r2SCAN+rVV10 gives C17H11Br2NO2 [#2] a heat of formation of -0.07 eV atom⁻¹.
r2SCAN predicts that Nb3N4 [C2/m] (no spin) has a heat of formation of -1.17 eV atom⁻¹.
r2SCAN+rVV10 gives Cs2BiSb [#19] a heat of formation of -0.58 eV atom⁻¹.
r2SCAN+U gives CuFeCrO3 [#11] a heat of formation of -1.62 eV atom⁻¹.
PBEsol gives Cd2HgSe2Te [#44] a heat of formation of -0.39 eV atom⁻¹.
PBEsol gives CaTiF6 [Fm-3m] a heat of formation of -3.67 eV atom⁻¹.
SevenNet-0 (machine-learned potential) predicts that Mn7Fe [#139] has a heat of formation of 0.00 eV atom⁻¹.
r2SCAN+rVV10 gives Cs2Cd2AsI3 [P-4m2] a heat of formation of -1.07 eV atom⁻¹.